Calculated properties

magnesium bromide (P-3m1, #164) | DFT (r2SCAN) | cell volume V (Z = 1): 83.94 Å³
Ba5Ta4O15 (P-3m1, #164) | BLYP | conventional cell volume (Z = 1): 366.2 Å³
SrCaLa2Ru (P4/mmm, #123) | DFT (r2SCAN) | unit cell volume (5 atoms): 183.6 Å³
löllingite-type ruthenium diarsenide | DFT (PBE) | cell volume V: 103.0 Å³ | number of formula units Z: 2
beta-divanadium nitride (P-31m, #162) | DFT (r2SCAN) | cell volume V (Z = 3): 92.97 Å³ | volume per atom: 10.33 Å³
RuRhAl2 (P2/m, #10) | DFT (PBE) | unit cell volume (Z = 3): 162.1 Å³ | volume per atom: 13.50 Å³
Ba2LaSbO6 (C2/m, #12) | MACE-MPA-0 (machine-learned potential) | unit cell volume: 332.1 Å³ | number of formula units Z: 2
Sn8S3Se4Te (R3m, #160) | PET-MAD-S 1.6 (machine-learned potential) | volume of the conventional unit cell (hexagonal axes): 1322 Å³ | number of formula units Z: 3
Sc4Sb3Se (Cmmm, #65) | HISS | conventional cell volume: 383.4 Å³ | number of atoms in the cell: 16 | volume per atom: 23.96 Å³
NaLiH4N2 (Fdd2, #43) | revPBE+D3(BJ) | unit cell volume (64 atoms): 550.3 Å³ | volume per atom: 8.599 Å³
TlRa2Cu2CmO7 (Pmm2, #25) | DFT (r2SCAN) | unit cell volume (13 atoms): 200.2 Å³ | volume per atom: 15.40 Å³
SrIrO3 (R-3c, #167) | DFT (r2SCAN) | unit cell volume (hexagonal axes): 368.4 Å³ | number of atoms in the cell: 30
TiTa5Ru6 (Immm, #71) | DFT (r2SCAN) | unit cell volume (24 atoms): 371.5 Å³
ScAlInGaO6 (R3, #146) | DFT (PBEsol) | conventional cell volume (hexagonal axes, Z = 3): 317.7 Å³
AlBAs2 (P-4m2, #115) | DFT (r2SCAN) | cell volume V (Z = 1): 72.54 Å³ | volume per atom: 18.13 Å³
Y(OH)2Br (P2_1/m, #11) | r²SCAN+rVV10 | volume of the unit cell: 150.1 Å³ | number of formula units Z: 2
MnNi3Pt4 (Pmma) | DFT (r2SCAN) | cell volume V: 216.6 Å³ | number of atoms in the cell: 16
NaCuIrBr6 (P-31c, #163) | r²SCAN+rVV10 | unit-cell volume (Z = 2): 462.8 Å³
ScLa (P4/nmm) | mBEEF | unit cell volume (Z = 2): 121.1 Å³ | volume per atom: 30.28 Å³
RbKAuAs (P2_1/m, #11) | optB88-vdW | volume of the unit cell: 251.0 Å³ | number of atoms in the cell: 8 | volume per atom: 31.38 Å³
ReB4 (P63/mmc) | DFT (r2SCAN) | cell volume V: 80.00 Å³ | number of formula units Z: 2
InGa2Sb3 (P3m1, #156) | DFT (r2SCAN) | cell volume: 184.5 Å³ | number of formula units Z: 1
NbAu6Ag (C2/m, #12) | PET-MAD-S 1.6 (machine-learned potential) | volume of the conventional unit cell (Z = 2): 282.0 Å³ | volume per atom: 17.62 Å³
ScInTe3 (R3m, #160) | hybrid DFT (HSE06) | volume of the unit cell (hexagonal axes, 15 atoms): 511.6 Å³